Computed values

According to r²SCAN, ZrTa2Co9 [R-3m] has an average Bader charge of Zr of 1.65 e, an average Bader charge of Ta of 0.97 e and an average Bader charge of Co of -0.40 e. At the r2SCAN+rVV10 level, La2YBi3 intermetallic [Immm, no. 71] shows an average Bader charge of La of 1.55 e, an average Bader charge of Y of 1.71 e and an average Bader charge of Bi of -1.60 e. At the r²SCAN level, Na3Lu(CO3)3 [Ama2] shows an average Bader charge of Na of 0.90 e, an average Bader charge of Lu of 2.29 e, an average Bader charge of C of 2.37 e and an average Bader charge of O of -1.34 e. At the r2SCAN+U level, cubic Ni3B7O13I boracite shows an average Bader charge of Ni of 1.32 e, an average Bader charge of B of 2.43 e, an average Bader charge of O of -1.58 e and an average Bader charge of I of -0.45 e. At the r²SCAN level, La3Pt8Ag intermetallic [R3m, no. 160] shows an average Bader charge of La of 1.61 e, an average Bader charge of Pt of -0.61 e and an average Bader charge of Ag of 0.04 e. At the r2SCAN+rVV10 level, C12H18S6 [R-3, no. 148] shows an average Bader charge of C of -0.05 e, an average Bader charge of H of 0.05 e and an average Bader charge of S of -0.07 e. At the r²SCAN level, BaMg3(P2O7)2 [P21/c] shows an average Bader charge of Ba of 1.70 e, an average Bader charge of Mg of 1.79 e, an average Bader charge of P of 3.88 e and an average Bader charge of O of -1.61 e. At the r²SCAN level, Zr4NbPd3 intermetallic [P4/mmm, no. 123] shows an average Bader charge of Zr of 1.26 e, an average Bader charge of Nb of -0.66 e and an average Bader charge of Pd of -1.47 e.